At the r²SCAN with HSE06's shift level, As38Ge32Te30 glass (remark: a learned potential made the glass) shows a n (λ = 1550 nm) of 4.305.

At the r²SCAN with HSE06's shift level, Ge27Se33Te40 glass (remark: a learned potential made the glass) shows a n (λ = 1550 nm) of 3.417.

At the r²SCAN with HSE06's shift level, amorphous Ge24Sn8Te68 (remark: a learned potential made the glass) shows a n (λ = 1550 nm) of 4.696.

At the r²SCAN with HSE06's shift level, Se0.75Ge0.25 glass (remark: a learned potential made the glass) shows a n (λ = 1550 nm) of 2.491.

At the r²SCAN with HSE06's shift level, amorphous Sb40Ge27S33 (remark: a learned potential made the glass) shows a n (λ = 1550 nm) of 4.388.

According to r²SCAN with HSE06's shift, Ga21Se79 glass (remark: a learned potential made the glass) has a n (λ = 1550 nm) of 2.662.

According to r²SCAN with HSE06's shift, As15Ge8S68Te9 glass (remark: a learned potential made the glass) has a n (λ = 1550 nm) of 2.426.

At the r²SCAN with HSE06's shift level, Ge17Se41Si42 glass (remark: a learned potential made the glass) shows a n (λ = 1550 nm) of 3.055.

According to r²SCAN with HSE06's shift, Ge10Se54Si19Te17 glass (remark: a learned potential made the glass) has a n (λ = 1550 nm) of 2.477.

At the r²SCAN with HSE06's shift level, Ge22Se47Te31 glass (remark: a learned potential made the glass) shows a n (λ = 1550 nm) of 3.056.

According to r²SCAN with HSE06's shift, Sb22Se38Te40 glass (remark: a learned potential made the glass) has a n (λ = 1550 nm) of 4.281.

At the r²SCAN with HSE06's shift level, Ge12Sb48Te40 glass (remark: a learned potential made the glass) shows a n (λ = 1550 nm) of 5.435.